Simulation summary

Fe3RuPt12 in P4/mmm
functional: r²SCAN
N(EF) with SOC: 0.77 per eV per atom
E_coh with spin-orbit coupling: 5.31 eV/atom

Sr₅YSe₆(101̄) slab in C2/m, Se-terminated, with Sr₅YSe₄ beneath
functional: r2SCAN+rVV10
shift of the outer Se atoms toward the vacuum, relative to the slab midplane: 0.02 Å